Simulation summary

Task: estimate the PBEsol result for ruthenium(IV) oxide (P4_2/mnm).
Answer: net magnetic moment 0.00 μB/formula unit

Q: What does r2SCAN+rVV10 give for InAsS (Pnma)?
A: The magnetic moment per formula unit is 0.00 μB.

Q: What does PBEsol give for Ti3Ru4B3 (P63mc)?
A: The net moment per formula unit is 0.00 μB.

Q: What does r2SCAN+rVV10 give for monoclinic gadolinium niobate?
A: The total spin moment is 0.00 μB/formula unit.

Q: What does r2SCAN give for Cu3CoSe4 (P-43m)?
A: The total magnetic moment is 0.00 μB/formula unit.

Task: estimate the r2SCAN+rVV10 result for SrZnPF (P4/nmm).
Answer: total spin moment per formula unit 0.00 μB

Q: What does PBEsol give for LaMnFeGe2 (I-4m2) (remark: other calculations of this phase find no net moment)?
A: The magnetic moment is 2.73 μB per formula unit.

Task: estimate the r2SCAN result for RbK2FeO5 (I4/mcm).
Answer: net moment per formula unit 1.00 μB

Task: estimate the r2SCAN result for Sc16Ge15NbO56 (R-3m) (remark: the magnetic order is undecided).
Answer: magnetic moment 1.00 μB per formula unit

Task: estimate the PBE result for TiCrB (P-62m).
Answer: net magnetisation 0.76 μB per formula unit

Task: estimate the PBEsol result for MgCd2Bi2 (C2/c).
Answer: total spin moment 0.00 μB/formula unit

Task: estimate the r2SCAN result for EuWO2N (P4/mmm).
Answer: magnetic moment per formula unit 6.83 μB

Task: estimate the PBEsol result for Co6CuPd (Pmm2) (remark: another spin order may be lower).
Answer: magnetic moment per formula unit 9.69 μB

Task: estimate the r2SCAN result for Mn3NiRh12 (P4/mmm).
Answer: net magnetisation 0.95 μB per formula unit

Q: What does optB86b-vdW give for Hf2ON (R-3m)?
A: The net magnetisation is 0.00 μB per formula unit.

Task: estimate the r2SCAN result for NiZrN2 (Cmcm) (remark: the magnetic order is undecided).
Answer: net magnetic moment 0.13 μB per formula unit